With r²SCAN+rVV10, we obtain for C13H14ClNO2S2 (No. 4) a volume of the unit cell (66 atoms) of 712.1 Å³.
Calculations on AlRu5Zr4 (No. 123) with DFT-r2SCAN yield a cell volume (10 atoms) of 165.5 Å³.
Calculations on C5Nb2Si3 (No. 160) with DFT-PBE yield a unit cell volume (hexagonal axes) of 360.2 Å³, a number of formula units Z of 3 and a volume per atom of 12.01 Å³.
With vdW-DF-cx, we obtain for bcc Cu a volume of the conventional unit cell of 22.95 Å³ and a number of atoms in the cell of 2.
Calculations on HgAl2SnO6 (R-3) with DFT-PBEsol yield a volume of the conventional unit cell (hexagonal axes, 30 atoms) of 379.3 Å³.
With r²SCAN+rVV10, we obtain for AlAsO4Sn (No. 160) a cell volume (hexagonal axes) of 346.7 Å³, a number of atoms in the cell of 21 and a volume per atom of 16.51 Å³.
With r²SCAN+rVV10, we obtain for BeNa2Se2 (No. 72) a cell volume (Z = 4) of 414.6 Å³.
With DFT-HSE06, we obtain for Fe2OTe3Zn2 (No. 21) (remark: doubtful: it relaxed to a cell whose proportions differ from the given one's by over 8%) a unit cell volume of 380.3 Å³ and a number of atoms in the cell of 16.
Calculations on Sc3Hf6Ir6PdPt2Bi3Sb6 (Imm2) with DFT-r2SCAN yield a conventional cell volume (54 atoms) of 1156 Å³.
With mBEEF, we obtain for Al2PtRh (No. 47) a cell volume of 54.01 Å³ and a number of atoms in the cell of 4.
With PET-OMat-S (machine-learned potential), we obtain for Hf3Ge (Pm-3n) a unit cell volume (Z = 2) of 160.8 Å³.
With DFT-r2SCAN, we obtain for CHf2 (No. 166) (remark: doubtful: two programs disagree under PBEsol) a volume of the unit cell (hexagonal axes, Z = 3) of 147.0 Å³ and a volume per atom of 16.33 Å³.
Calculations on CdFO2Sb (No. 11) with HSE06+D3 yield a cell volume V (Z = 2) of 156.5 Å³.
With DFT-HSE06, we obtain for BiFr2H6Rb (No. 225) a volume of the conventional unit cell of 996.3 Å³ and a number of atoms in the cell of 40.
Calculations on Ce3In (Pm-3m) with DFT-PBE yield a conventional cell volume (4 atoms) of 113.4 Å³ and a volume per atom of 28.35 Å³.
With DFT-PBEsol, we obtain for Sb4SeTe5 (Cm) a volume of the conventional unit cell of 613.2 Å³, a number of formula units Z of 2 and a volume per atom of 30.66 Å³.
With DFT-r2SCAN, we obtain for Ge2Nd2O7 (No. 12) a cell volume V (Z = 2) of 337.0 Å³ and a volume per atom of 15.32 Å³.
With DFT (LDA), we obtain for Ca5Bi2O2 (P4/mmm) a unit cell volume of 203.5 Å³, a number of atoms in the cell of 9 and a volume per atom of 22.61 Å³.
With r²SCAN+D3(BJ), we obtain for CdI2-type HfSe2 a unit-cell volume of 75.25 Å³, a number of atoms in the cell of 3 and a volume per atom of 25.08 Å³.
Calculations on AsN2SbTi4 (No. 187) with DFT-r2SCAN yield a unit-cell volume (8 atoms) of 109.3 Å³.
Calculations on FeMnNi9Pt (No. 99) with DFT-PBEsol yield a unit cell volume (Z = 1) of 132.6 Å³.
With r²SCAN+rVV10, we obtain for GaN4NaSi2 (No. 82) a cell volume of 168.3 Å³, a number of formula units Z of 2 and a volume per atom of 10.52 Å³.
With r²SCAN+U, we obtain for alluaudite-like Co3H2NaO12P3 a cell volume (Z = 4) of 857.6 Å³ and a volume per atom of 10.21 Å³.
Calculations on PtRu (No. 129) with SevenNet-0 (machine-learned potential) yield a volume of the conventional unit cell of 58.36 Å³ and a number of atoms in the cell of 4.
With DFT-r2SCAN, we obtain for In3O6W (No. 99) a conventional cell volume of 480.0 Å³ and a number of formula units Z of 3.
With SCAN+rVV10, we obtain for AsSeSn2 (No. 166) a volume of the unit cell (hexagonal axes) of 300.4 Å³, a number of atoms in the cell of 12 and a volume per atom of 25.03 Å³.
With DFT (LDA), we obtain for CoSn-type PbRh a cell volume (6 atoms) of 120.3 Å³.
Calculations on S5Ti (No. 63) with r²SCAN+D4 yield a cell volume V (24 atoms) of 490.6 Å³.
Calculations on BaMgPt2Al (I-4m2) with SCAN yield a conventional cell volume (10 atoms) of 215.1 Å³.
With DFT-PBE, we obtain for C2HfSi (No. 115) a conventional cell volume of 53.24 Å³ and a number of formula units Z of 1.
Calculations on LiMoO6V (No. 8) with r²SCAN+rVV10 yield a unit cell volume (18 atoms) of 205.0 Å³.
With r²SCAN0, we obtain for rocksalt BrNa a volume of the conventional unit cell (Z = 4) of 209.6 Å³.